- Ni$_7$PtCuFe$_3$ in Pmmm: DFT (PBEsol) (remark: another spin order may be lower) total spin moment 13.47 μB/formula unit
- AcNiGe2 in I41/amd: r2SCAN meta-GGA net magnetisation 0.00 μB per formula unit
- NpHg$_2$KBr$_8$ in P$\bar{1}$: r2SCAN+rVV10 magnetic moment per formula unit 4.00 μB
- BiZnCl4 in P4/nnc: r2SCAN meta-GGA total spin moment 0.00 μB/formula unit
- calcite-type GaBO$_3$ in R$\bar{3}$c: r2SCAN0 magnetic moment per formula unit 0.00 μB
- NiSr$_2$SeO$_6$ in I4/m: r2SCAN+rVV10 (remark: not the ground state) magnetic moment 2.0 μB per formula unit
- CrNa$_2$F$_4$ in P2$_1$/c: r2SCAN+U+rVV10 (remark: the magnetic order is undecided) total magnetic moment 4.00 μB per formula unit
- La$_2$PBr$_2$ in P$\bar{3}$m1: r2SCAN+rVV10 total spin moment 0.00 μB/formula unit
- NbFeCoGa in F-43m: WC (remark: other calculations of this phase find no net moment) total spin moment 1.00 μB/formula unit
- Cu2FeSnS4 in I-42m: HSE06 hybrid DFT (remark: not the ground state) total spin moment 4.0 μB per formula unit
- SnCdSc in Cmmm: r2SCAN+rVV10 net magnetic moment 0.00 μB/formula unit
- alpha-PtO$_2$ in P$\bar{3}$m1: r2SCAN+D4 total magnetic moment per formula unit 0.00 μB
- CaPdPb in P-62m: r2SCAN meta-GGA net magnetic moment 0.00 μB/formula unit
- AlCuCoRu in P4mm: rev-vdW-DF2 (remark: another spin order may be lower) total magnetic moment 1.49 μB per formula unit
- HgCuTi$_2$ in P4mm: r2SCAN meta-GGA net moment per formula unit 0.00 μB
- MgB$_2$H$_8$ in P$\bar{4}$n2: r2SCAN+rVV10 net magnetic moment per f.u. 0.00 Bohr magnetons
- hexagonal FeGe in P6/mmm: optB88-vdW (remark: in its own antiferromagnetic order) magnetic moment per formula unit 0.00 μB
- MoTaMn$_2$O$_6$ in P2$_1$/c: r2SCAN+U total spin moment 7.0 μB/formula unit
- Ti$_2$NaGe$_2$NOF$_{18}$ in P1: r2SCAN meta-GGA total magnetic moment 0.00 μB per formula unit
- Ni$_2$PdCo$_3$ in P2/m: r2SCAN+rVV10 (remark: another spin order may be lower) magnetic moment per formula unit 7.6 μB
- defect chalcopyrite HgGa2Te4 in I-4: r2SCAN+rVV10 magnetic moment 0.00 μB per formula unit
- Nb$_3$N$_2$ in R$\bar{3}$c: r2SCAN+rVV10 net magnetic moment 0.00 μB per formula unit
- FeCo2Ni in Pmmm: DFT (PBE) (remark: another spin order may be lower) total spin moment 6.34 μB/formula unit
- AlOCl in Pmmn: vdW-DF-cx magnetic moment per formula unit 0.00 μB